Simulation summary

Q: What does PET-MAD-S 1.6 (machine-learned potential) give for HfTiN2 [Pmmn]?
A: The conventional cell volume is 84.10 Å³ and the number of formula units Z is 2.

Task: estimate the PET-MAD-S 1.6 (machine-learned potential) result for As3 Ga1 In4 Sb2 [R3m, no. 160].
Answer: volume of the conventional unit cell (hexagonal axes) 892.8 Å³ and number of formula units Z 3

Q: What does PBEsol give for Mo1 S8 Ti2 Zr1 [C2/m, no. 12]?
A: The cell volume is 454.5 Å³ and the number of atoms in the cell is 24.

Task: estimate the r²SCAN+U result for NaFe2O4 [I-4].
Answer: volume of the conventional unit cell (Z = 2) 200.1 Å³ and volume per atom 14.29 Å³